{"formula": "Na2BaV2O7", "sg": "R32", "xc": "DFT-r2SCAN", "distance to the next valence band [eV]": 0.02}
{"formula": "zinc diarsenide (ZnAs2)", "sg": "I4122", "xc": "DFT-r2SCAN", "distance to the next valence band [eV]": 0.33}
{"formula": "YIrZn4", "sg": "F-43m", "xc": "DFT-r2SCAN", "distance to the next valence band [eV]": 1.50}
{"formula": "ThAu2P2", "sg": "P-3m1", "xc": "DFT-r2SCAN", "distance to the next valence band [eV]": 0.00}
{"formula": "Tl6SBr4", "sg": "P4/mnc", "xc": "r2SCAN+rVV10", "distance to the next valence band [eV]": 0.45}
{"formula": "TlMg2In2Cl7", "sg": "C2/m", "xc": "r2SCAN+rVV10", "distance to the next valence band [eV]": 0.11}
{"formula": "Na3Nd2YS6", "sg": "C2/m", "xc": "DFT-r2SCAN", "distance to the next valence band [eV]": 0.00}
{"formula": "Mg2ScSbO6", "sg": "R3", "xc": "DFT-r2SCAN", "distance to the next valence band [eV]": 0.01}
{"formula": "calcium squarate (CaC4O4)", "sg": "I41/amd", "xc": "DFT-r2SCAN", "distance to the next valence band [eV]": 0.00}
{"formula": "RbTaV2O8", "sg": "Pnma", "xc": "DFT-r2SCAN", "distance to the next valence band [eV]": 0.00}
{"formula": "K2Y2ZrS6", "sg": "C2/m", "xc": "r2SCAN+rVV10", "distance to the next valence band [eV]": 0.00}
{"formula": "Ba4P2O", "sg": "I4/mmm", "xc": "r2SCAN+rVV10", "distance to the next valence band [eV]": 0.00}
{"formula": "AgSnSeF", "sg": "P4/nmm", "xc": "DFT-r2SCAN", "distance to the next valence band [eV]": 0.56}
{"formula": "Ra2CaTe3", "sg": "P-3m1", "xc": "r2SCAN+rVV10", "distance to the next valence band [eV]": 0.04}
{"formula": "Sm2DyYN4", "sg": "P2/m", "xc": "DFT-r2SCAN", "distance to the next valence band [eV]": 0.00}
{"formula": "hexagonal tungstia", "sg": "P63/mcm", "xc": "DFT-r2SCAN", "distance to the next valence band [eV]": 0.00}
{"formula": "K3Na3PbCl8", "sg": "R-3m", "xc": "r2SCAN+rVV10", "distance to the next valence band [eV]": 1.09}
{"formula": "lead orthoarsenate (Pb3(AsO4)2)", "sg": "P21/c", "xc": "DFT-r2SCAN", "distance to the next valence band [eV]": 0.00}
{"formula": "Li3Sc3TiS8", "sg": "R-3m", "xc": "DFT-r2SCAN", "distance to the next valence band [eV]": 0.00}
{"formula": "C9H11Br2NO5", "sg": "P-1", "xc": "r2SCAN+rVV10", "distance to the next valence band [eV]": 0.04}
{"formula": "Rb2TeI2Br4", "sg": "I4/mmm", "xc": "r2SCAN+rVV10", "distance to the next valence band [eV]": 0.77}
{"formula": "Ba12Cl5F19", "sg": "P-62m", "xc": "DFT-r2SCAN", "distance to the next valence band [eV]": 0.00}
{"formula": "K5Pr4Si4O16F", "sg": "I-4", "xc": "DFT-r2SCAN", "distance to the next valence band [eV]": 0.00}
{"formula": "Cu2B2SeS3", "sg": "C2", "xc": "DFT-r2SCAN", "distance to the next valence band [eV]": 0.22}
{"formula": "Li2Dy2HfS6", "sg": "C2/m", "xc": "DFT-r2SCAN", "distance to the next valence band [eV]": 0.01}
{"formula": "TlTa(AsO4)2", "sg": "P-3m1", "xc": "DFT-r2SCAN", "distance to the next valence band [eV]": 0.16}
{"formula": "Al(SH)S", "sg": "Pm", "xc": "r2SCAN+rVV10", "distance to the next valence band [eV]": 0.01}
{"formula": "LaZnAsO", "sg": "R-3m", "xc": "DFT-r2SCAN", "distance to the next valence band [eV]": 0.00}
{"formula": "K2TiI2Cl4", "sg": "I4/mmm", "xc": "r2SCAN+rVV10", "distance to the next valence band [eV]": 0.00}
{"formula": "SrLaAuSe3", "sg": "P21/m", "xc": "r2SCAN+rVV10", "distance to the next valence band [eV]": 0.55}
{"formula": "Fr2PoO3", "sg": "P-3", "xc": "r2SCAN+rVV10", "distance to the next valence band [eV]": 0.00}
{"formula": "tungstenite (tungsten(IV) sulfide)", "sg": "P63/mmc", "xc": "r2SCAN+rVV10", "distance to the next valence band [eV]": 0.67}